La$_{12}$Rh$_{6}$In (Im$\bar{3}$, cubic) by r2SCAN → interband ε2 (0.5 eV) 55, interband ε2 (0.75 eV) 45, interband ε2 (1 eV) 46, interband ε2 (1.25 eV) 37, interband ε2 (1.5 eV) 26, interband ε2 (2 eV) 18
MnFe (Pmma, orthorhombic) by r2SCAN → interband ε2 (3 eV) 17, interband ε2 (5 eV) 7.7
Mg$_{2}$RuIn (Immm, orthorhombic) by r2SCAN → interband ε2 (3 eV) 17, interband ε2 (5 eV) 8.6
Ag$_{7}$Au$_{3}$Al (P3m1, trigonal) by r2SCAN → interband ε2 (3 eV) 4.1, interband ε2 (5 eV) 4.1
SrLa$_{2}$MgRh (P4/mmm, tetragonal) by r2SCAN → interband ε2 (3 eV) 7.4, interband ε2 (5 eV) 5.3
BaEuAg$_{2}$S$_{2}$F$_{2}$ (P4mm, tetragonal) by r2SCAN → interband ε2 (3 eV) 1.2, interband ε2 (5 eV) 5.0
LaNiCuAs2 (I-4m2) by r2SCAN → interband ε2 (0.5 eV) 43, interband ε2 (0.75 eV) 45, interband ε2 (1 eV) 30, interband ε2 (1.25 eV) 19, interband ε2 (1.5 eV) 13, interband ε2 (2 eV) 13
RhGaSb (F$\bar{4}$3m, cubic) by r2SCAN → interband ε2 (3 eV) 10, interband ε2 (5 eV) 11
NbFe$_{2}$ (Fd$\bar{3}$m, cubic) by r2SCAN → interband ε2 (0.5 eV) 61, interband ε2 (0.75 eV) 49, interband ε2 (1 eV) 42, interband ε2 (1.25 eV) 40, interband ε2 (1.5 eV) 28, interband ε2 (2 eV) 30
NbSnBi (Fddd, orthorhombic) by r2SCAN → interband ε2 (0.5 eV) 37, interband ε2 (0.75 eV) 40, interband ε2 (1 eV) 38, interband ε2 (1.25 eV) 31, interband ε2 (1.5 eV) 29, interband ε2 (2 eV) 27
Co2RhGa4 (I4/mmm) by r2SCAN → interband ε2 (0.5 eV) 41, interband ε2 (0.75 eV) 53, interband ε2 (1 eV) 22, interband ε2 (1.25 eV) 17, interband ε2 (1.5 eV) 19, interband ε2 (2 eV) 17
WRh$_{2}$Pt (Amm2, orthorhombic) by r2SCAN → interband ε2 (0.5 eV) 84, interband ε2 (0.75 eV) 49, interband ε2 (1 eV) 41, interband ε2 (1.25 eV) 38, interband ε2 (1.5 eV) 40, interband ε2 (2 eV) 42
Sr$_{5}$In$_{5}$Si (P$\bar{6}$m2, hexagonal) by r2SCAN → interband ε2 (0.5 eV) 21, interband ε2 (0.75 eV) 21, interband ε2 (1 eV) 33, interband ε2 (1.25 eV) 39, interband ε2 (1.5 eV) 32, interband ε2 (2 eV) 21
ZrAt$_{2}$Cl (Cmcm, orthorhombic) by r2SCAN+rVV10 → interband ε2 (0.5 eV) 1.9, interband ε2 (0.75 eV) 1.5, interband ε2 (1 eV) 0.61, interband ε2 (1.25 eV) 0.35, interband ε2 (1.5 eV) 0.24, interband ε2 (2 eV) 0.41
Pt$_{2}$Cu$_{5}$B (Pbam, orthorhombic) by r2SCAN → interband ε2 (0.5 eV) 76, interband ε2 (0.75 eV) 35, interband ε2 (1 eV) 22, interband ε2 (1.25 eV) 16, interband ε2 (1.5 eV) 16, interband ε2 (2 eV) 18
ScRhAu2 (P4/mmm) by r2SCAN → interband ε2 (0.5 eV) 3.3, interband ε2 (0.75 eV) 5.1, interband ε2 (1 eV) 14, interband ε2 (1.25 eV) 30, interband ε2 (1.5 eV) 50, interband ε2 (2 eV) 38